Simulation summary

- tetragonal ordered SrS0.25Se0.75 (P4/mmm): DFT-PBEsol conventional cell volume (8 atoms) 231.7 Å³
- tetragonal MgLa4Cu intermetallic (P4/mmm): BEEF-vdW conventional cell volume 187.6 Å³, number of atoms in the cell 6
- trigonal La6Rh5 intermetallic (P-31m): DFT (LDA) conventional cell volume (11 atoms) 276.5 Å³
- monoclinic SnGeSb4Te8 (P2/m): rev-vdW-DF2 conventional cell volume 446.6 Å³, number of formula units Z 1
- monoclinic cobalt hafnium zirconium sulfide (Co2HfZr2S8) (C2/m): DFT (LDA) conventional cell volume (Z = 2) 448.6 Å³
- Cu2ZnSnSe3S (Cm): HSE03 conventional cell volume 362.5 Å³, number of atoms in the cell 16
- hexagonal cadmium molybdenum nitride (CdMoN2) (P63mc): DFT-HSE06 conventional cell volume 93.47 Å³, number of formula units Z 2
- rhombohedral potassium hexafluoroarsenate (KAsF6) (R-3m): r2SCAN0 conventional cell volume (hexagonal axes) 332.9 Å³, number of atoms in the cell 24
- orthorhombic zirconium tantalum nitride (Zr2TaN3) (Immm): MACE-MPA-0 (machine-learned potential) conventional cell volume 140.9 Å³, number of formula units Z 2
- hexagonal cesium vanadium trichloride (CsVCl3) (P63/mmc): N12 (remark: doubtful: the run may have ended in a false, metastable or unconverged electronic or spin state) conventional cell volume (Z = 2) 268.1 Å³
- orthorhombic lanthanum vanadium oxide (La3V4O12) (Pmm2): DFT-PBE conventional cell volume 227.2 Å³, number of formula units Z 1
- monoclinic Ga7AlSb2PAs5 (Pm): PET-MAD-S 1.6 (machine-learned potential) conventional cell volume 382.9 Å³, number of atoms in the cell 16, volume per atom 23.93 Å³
- RbKLaYO4 (P2/m): CAM-B3LYP conventional cell volume 143.7 Å³, number of formula units Z 1, volume per atom 17.97 Å³
- orthorhombic niobium iridium arsenide (NbIrAs) (Pnma): DFT-PBE conventional cell volume (Z = 4) 190.3 Å³
- Mg2ScAl3O8 (R-3m): DFT-PBEsol conventional cell volume (hexagonal axes) 424.3 Å³, number of atoms in the cell 42
- orthorhombic ordered TiSi0.5Ge1.5 (C222): DFT-PBE conventional cell volume (24 atoms) 378.3 Å³
- tetragonal LiCaZnAlO4 (I-4): DFT-HSE06 conventional cell volume (16 atoms) 183.0 Å³, volume per atom 11.44 Å³
- normal spinel magnesium aluminum oxide: DFT-PBEsol conventional cell volume (56 atoms) 533.6 Å³
- CsPtTl (Pnma): DFT-r2SCAN conventional cell volume (Z = 4) 360.8 Å³, volume per atom 30.07 Å³
- hexagonal V3Al intermetallic (P63/mmc): r2SCAN+rVV10 conventional cell volume (Z = 2) 110.4 Å³
- tetragonal SrCa3Se2S2 (I4/mmm): r2SCAN+rVV10 conventional cell volume 407.7 Å³, number of atoms in the cell 16, volume per atom 25.48 Å³
- hexagonal Ga2SbI (P-6m2): DFT (LDA) conventional cell volume (Z = 2) 249.9 Å³, volume per atom 31.24 Å³
- B2 nickel titanium: vdW-DF3-opt2 conventional cell volume 26.56 Å³, number of atoms in the cell 2, volume per atom 13.28 Å³
- monoclinic bismuth gallium oxide (Bi3Ga5O12) (C2/c): r2SCAN+rVV10 conventional cell volume (Z = 4) 1008 Å³, volume per atom 12.60 Å³